compound & space group & method & remark & result \\
\hline
UTiF$_{7}$ & P2$_{1}$, No. 4 & r2SCAN+U shifted to the HSE06 gap & - & calculated blueshift of the absorption onset from the bandgap 0.03 eV; direct optical absorption onset E$_{onset}$ at 10 μm⁻¹ 2.42 eV; α$_{dir}$(589 nm) 0.00 per μm; ideal solar cell efficiency for a 0.5 μm thick absorber with direct absorption only 12.6 % \\
Tl$_{2}$VBr$_{5}$Cl & I4mm, No. 107 & r2SCAN+U+rVV10 shifted to the HSE06 gap & - & calculated blueshift of the absorption onset from the bandgap 0.08 eV; direct optical absorption onset E$_{onset}$ at 10 μm⁻¹ 2.09 eV; α$_{dir}$(589 nm) 11 per μm; ideal solar cell efficiency for a 0.5 μm thick absorber with direct absorption only 28.0 % \\
BiCoSnO$_{5}$ & C2/c, No. 15 & r2SCAN+U shifted to the HSE06 gap & - & calculated blueshift of the absorption onset from the bandgap 0.07 eV; direct optical absorption onset E$_{onset}$ at 10 μm⁻¹ 3.46 eV; α$_{dir}$(589 nm) 0.00 per μm; ideal solar cell efficiency for a 0.5 μm thick absorber with direct absorption only 7.2 % \\
C3H12Ga2N2Se7 & P21 & r2SCAN+rVV10 shifted to the HSE06 gap & - & calculated blueshift of the absorption onset from the bandgap 0.15 eV; direct optical absorption onset E$_{onset}$ at 10 μm⁻¹ 3.36 eV; α$_{dir}$(589 nm) 0.00 per μm; ideal solar cell efficiency for a 0.5 μm thick absorber with direct absorption only 8.8 % \\
Na2AgNiBr6 & P1 & r2SCAN+U+rVV10 shifted to the HSE06 gap & - & calculated blueshift of the absorption onset from the bandgap 0.05 eV; direct optical absorption onset E$_{onset}$ at 10 μm⁻¹ 1.07 eV; α$_{dir}$(589 nm) 21 per μm; ideal solar cell efficiency for a 0.5 μm thick absorber with direct absorption only 25.5 % \\
Ca$_{2}$CoH$_{5}$ & I4mm, No. 107 & r2SCAN shifted to the HSE06 gap & - & calculated blueshift of the absorption onset from the bandgap 0.23 eV; direct optical absorption onset E$_{onset}$ at 10 μm⁻¹ 1.59 eV; α$_{dir}$(589 nm) 22 per μm; ideal solar cell efficiency for a 0.5 μm thick absorber with direct absorption only 26.0 % \\
C$_{10}$H$_{12}$Ag$_{2}$N$_{2}$O$_{6}$S$_{8}$ & P2$_{1}$/c, No. 14 & r2SCAN+rVV10 shifted to the HSE06 gap & - & calculated blueshift of the absorption onset from the bandgap 0.03 eV; direct optical absorption onset E$_{onset}$ at 10 μm⁻¹ 3.00 eV; α$_{dir}$(589 nm) 0.00 per μm; ideal solar cell efficiency for a 0.5 μm thick absorber with direct absorption only 11.3 % \\
RbAgTe & P63/mmc & r2SCAN+rVV10 shifted to the HSE06 gap & - & calculated blueshift of the absorption onset from the bandgap 0.02 eV; direct optical absorption onset E$_{onset}$ at 10 μm⁻¹ 2.15 eV; α$_{dir}$(589 nm) 8.5 per μm; ideal solar cell efficiency for a 0.5 μm thick absorber with direct absorption only 32.3 % \\
Na3AlBi2 & Ibam & r2SCAN shifted to the HSE06 gap+SOC & - & calculated blueshift of the absorption onset from the bandgap 0.37 eV; direct optical absorption onset E$_{onset}$ at 10 μm⁻¹ 1.35 eV; α$_{dir}$(589 nm) 31 per μm; ideal solar cell efficiency for a 0.5 μm thick absorber with direct absorption only 1.3 % \\
Cu$_{2}$MgSiSeS$_{3}$ & Cm, No. 8 & r2SCAN shifted to the HSE06 gap & - & calculated blueshift of the absorption onset from the bandgap 0.12 eV; direct optical absorption onset E$_{onset}$ at 10 μm⁻¹ 3.64 eV; α$_{dir}$(589 nm) 0.00 per μm; ideal solar cell efficiency for a 0.5 μm thick absorber with direct absorption only 6.8 % \\
LaYZn2As2O2 & #99 & r2SCAN shifted to the HSE06 gap & - & calculated blueshift of the absorption onset from the bandgap 0.61 eV; direct optical absorption onset E$_{onset}$ at 10 μm⁻¹ 3.01 eV; α$_{dir}$(589 nm) 0.93 per μm; ideal solar cell efficiency for a 0.5 μm thick absorber with direct absorption only 15.7 % \\
C7H8Cl3N4ORe & P-1 & r2SCAN+rVV10 shifted to the HSE06 gap & - & calculated blueshift of the absorption onset from the bandgap 0.05 eV; direct optical absorption onset E$_{onset}$ at 10 μm⁻¹ 4.25 eV; α$_{dir}$(589 nm) 0.00 per μm; ideal solar cell efficiency for a 0.5 μm thick absorber with direct absorption only 5.2 % \\
Ba$_{2}$Sn$_{3}$S$_{8}$ & C2/m, No. 12 & r2SCAN+rVV10 shifted to the HSE06 gap & - & calculated blueshift of the absorption onset from the bandgap 0.50 eV; direct optical absorption onset E$_{onset}$ at 10 μm⁻¹ 3.11 eV; α$_{dir}$(589 nm) 0.00 per μm; ideal solar cell efficiency for a 0.5 μm thick absorber with direct absorption only 10.6 % \\
RbLiNp$_{2}$S$_{4}$ & Cmcm, No. 63 & r2SCAN shifted to the HSE06 gap & - & calculated blueshift of the absorption onset from the bandgap 0.09 eV; direct optical absorption onset E$_{onset}$ at 10 μm⁻¹ 2.21 eV; α$_{dir}$(589 nm) 6.2 per μm; ideal solar cell efficiency for a 0.5 μm thick absorber with direct absorption only 29.4 % \\
KCoVSe$_{3}$ & P2$_{1}$/m, No. 11 & r2SCAN shifted to the HSE06 gap & - & calculated blueshift of the absorption onset from the bandgap 0.08 eV; direct optical absorption onset E$_{onset}$ at 10 μm⁻¹ 1.30 eV; α$_{dir}$(589 nm) 35 per μm; ideal solar cell efficiency for a 0.5 μm thick absorber with direct absorption only 29.4 % \\
Ba2Cu2HfS5 & C2/m & r2SCAN shifted to the HSE06 gap & - & calculated blueshift of the absorption onset from the bandgap 0.30 eV; direct optical absorption onset E$_{onset}$ at 10 μm⁻¹ 2.99 eV; α$_{dir}$(589 nm) 2.9 per μm; ideal solar cell efficiency for a 0.5 μm thick absorber with direct absorption only 22.0 % \\
Rb$_{4}$OsN$_{3}$ & P$\bar{1}$, No. 2 & r2SCAN+rVV10 shifted to the HSE06 gap & - & calculated blueshift of the absorption onset from the bandgap 0.12 eV; α$_{dir}$(589 nm) 2.2 per μm; ideal solar cell efficiency for a 0.5 μm thick absorber with direct absorption only 27.5 % \\
CsAgScCl$_{6}$ & C2, No. 5 & r2SCAN+rVV10 shifted to the HSE06 gap & - & calculated blueshift of the absorption onset from the bandgap 0.37 eV; direct optical absorption onset E$_{onset}$ at 10 μm⁻¹ 2.49 eV; α$_{dir}$(589 nm) 0.00 per μm; ideal solar cell efficiency for a 0.5 μm thick absorber with direct absorption only 12.0 % \\
C$_{8}$H$_{5}$CuN$_{2}$O$_{2}$ & P2$_{1}$/c, No. 14 & r2SCAN+rVV10 shifted to the HSE06 gap & - & calculated blueshift of the absorption onset from the bandgap 0.12 eV; direct optical absorption onset E$_{onset}$ at 10 μm⁻¹ 3.28 eV; α$_{dir}$(589 nm) 1.8 per μm; ideal solar cell efficiency for a 0.5 μm thick absorber with direct absorption only 19.2 % \\
LiSr$_{2}$YTe$_{4}$ & P2/m, No. 10 & r2SCAN shifted to the HSE06 gap+SOC & - & calculated blueshift of the absorption onset from the bandgap 1.17 eV; direct optical absorption onset E$_{onset}$ at 10 μm⁻¹ 2.76 eV; α$_{dir}$(589 nm) 0.33 per μm; ideal solar cell efficiency for a 0.5 μm thick absorber with direct absorption only 10.7 % \\
LiBaLaTe3 & Cmcm & r2SCAN+rVV10 shifted to the HSE06 gap & - & calculated blueshift of the absorption onset from the bandgap 0.58 eV; direct optical absorption onset E$_{onset}$ at 10 μm⁻¹ 3.04 eV; α$_{dir}$(589 nm) 0.14 per μm; ideal solar cell efficiency for a 0.5 μm thick absorber with direct absorption only 12.3 % \\
BaRuO$_{4}$ & P2$_{1}$/c, No. 14 & r2SCAN shifted to the HSE06 gap & - & calculated blueshift of the absorption onset from the bandgap 0.03 eV; direct optical absorption onset E$_{onset}$ at 10 μm⁻¹ 2.79 eV; α$_{dir}$(589 nm) 0.00 per μm; ideal solar cell efficiency for a 0.5 μm thick absorber with direct absorption only 11.5 % \\
Li$_{2}$AgAsS$_{4}$ & I$\bar{4}$2m, No. 121 & r2SCAN shifted to the HSE06 gap & - & calculated blueshift of the absorption onset from the bandgap 0.41 eV; direct optical absorption onset E$_{onset}$ at 10 μm⁻¹ 3.06 eV; α$_{dir}$(589 nm) 0.00 per μm; ideal solar cell efficiency for a 0.5 μm thick absorber with direct absorption only 4.2 % \\
CaBeB14 & Imma & r2SCAN shifted to the HSE06 gap & - & calculated blueshift of the absorption onset from the bandgap 1.35 eV; direct optical absorption onset E$_{onset}$ at 10 μm⁻¹ 3.33 eV; α$_{dir}$(589 nm) 0.0082 per μm; ideal solar cell efficiency for a 0.5 μm thick absorber with direct absorption only 4.3 % \\
NaOsCl6 & P42/m & r2SCAN+rVV10 shifted to the HSE06 gap & - & calculated blueshift of the absorption onset from the bandgap 0.08 eV; direct optical absorption onset E$_{onset}$ at 10 μm⁻¹ 2.46 eV; α$_{dir}$(589 nm) 0.00 per μm; ideal solar cell efficiency for a 0.5 μm thick absorber with direct absorption only 15.1 % \\
KFeRhSe3 & P-1 & r2SCAN shifted to the HSE06 gap & - & calculated blueshift of the absorption onset from the bandgap 0.31 eV; direct optical absorption onset E$_{onset}$ at 10 μm⁻¹ 1.78 eV; α$_{dir}$(589 nm) 24 per μm; ideal solar cell efficiency for a 0.5 μm thick absorber with direct absorption only 22.8 % \\
NaAtBr$_{2}$ & R$\bar{3}$m, No. 166 & r2SCAN+rVV10 shifted to the HSE06 gap & - & calculated blueshift of the absorption onset from the bandgap 1.10 eV; direct optical absorption onset E$_{onset}$ at 10 μm⁻¹ 3.81 eV; α$_{dir}$(589 nm) 0.17 per μm; ideal solar cell efficiency for a 0.5 μm thick absorber with direct absorption only 7.9 % \\
LiRaSb & P63/mmc & r2SCAN+rVV10 shifted to the HSE06 gap & - & calculated blueshift of the absorption onset from the bandgap 0.06 eV; direct optical absorption onset E$_{onset}$ at 10 μm⁻¹ 2.03 eV; α$_{dir}$(589 nm) 14 per μm; ideal solar cell efficiency for a 0.5 μm thick absorber with direct absorption only 30.7 % \\
PdTcBr$_{6}$ & C2/m, No. 12 & r2SCAN+rVV10 shifted to the HSE06 gap & - & calculated blueshift of the absorption onset from the bandgap 0.35 eV; direct optical absorption onset E$_{onset}$ at 10 μm⁻¹ 2.34 eV; α$_{dir}$(589 nm) 1.3 per μm; ideal solar cell efficiency for a 0.5 μm thick absorber with direct absorption only 17.8 % \\
TbS$_{2}$ & P2$_{1}$/c, No. 14 & r2SCAN shifted to the HSE06 gap & 4f levels left out & calculated blueshift of the absorption onset from the bandgap 1.62 eV; direct optical absorption onset E$_{onset}$ at 10 μm⁻¹ 2.81 eV; α$_{dir}$(589 nm) 0.064 per μm; ideal solar cell efficiency for a 0.5 μm thick absorber with direct absorption only 3.9 % \\
KSrPSe4 & P21/m & r2SCAN+rVV10 shifted to the HSE06 gap & - & calculated blueshift of the absorption onset from the bandgap 0.36 eV; direct optical absorption onset E$_{onset}$ at 10 μm⁻¹ 3.45 eV; α$_{dir}$(589 nm) 0.00 per μm; ideal solar cell efficiency for a 0.5 μm thick absorber with direct absorption only 6.6 % \\
RbAmI$_{6}$ & P$\bar{1}$, No. 2 & r2SCAN+rVV10 shifted to the HSE06 gap & - & calculated blueshift of the absorption onset from the bandgap 0.13 eV; direct optical absorption onset E$_{onset}$ at 10 μm⁻¹ 1.33 eV; α$_{dir}$(589 nm) 3.7 per μm; ideal solar cell efficiency for a 0.5 μm thick absorber with direct absorption only 28.4 % \\